FeRuTaTi (F-43m) | r²SCAN+SOC | m_orb(Fe) for M ∥ c 0.031 μB | m_L(Ru) with spins along the a direction 0.002 μB